Compound; Space group; System; Functional; Remark; RPBE E_ad(OH) [eV]
orthorhombic Cs5BaPd9Se12; Cmme; (001) slab; RPBE; relaxed again to a c axis 10% longer than its try's; 1.72